DFT results

According to LDA, tetragonal Be₄NaAs₃ (P4/mmm, #123) has a unit cell volume of 124.6 Å³, a number of formula units Z of 1 and a volume per atom of 15.57 Å³.
At the r²SCAN level, antifluorite Li2Te (Fm-3m) shows a conventional cell volume (Z = 4) of 276.4 Å³ and a volume per atom of 23.03 Å³.
According to HSE06, triclinic Mo₂Sc₂B₃ (P-1, #2) has a cell volume (7 atoms) of 98.09 Å³ and a volume per atom of 14.01 Å³.
According to PET-OMat-S (machine-learned potential), tetragonal NiKPS₄ (P4₂/mnm, #136) has a unit cell volume of 785.5 Å³, a number of atoms in the cell of 28 and a volume per atom of 28.05 Å³.